Simulation summary

We ran SOGGA11 on Co$_3$Pt$_2$ [No. 164] ((0001) plane strained biaxially by +1.5%) and found that its magnetization M is 1.11 μB/atom.

When O$_8$TaTi$_2$Y [No. 12] is calculated with r2SCAN, the zz component of the Y electric-field-gradient tensor in its principal axis system is 7.67 ×10²¹ V/m², the asymmetry parameter η of the Y EFG tensor is 0.97, the zz component of the Ti electric-field-gradient tensor in its principal axis system is 6.19 ×10²¹ V/m², the asymmetry parameter η of the Ti EFG tensor is 0.32, the abs(C$_Q$) for Ti is 36.9 MHz and the highest-frequency Ti NQR line is 7.84 MHz.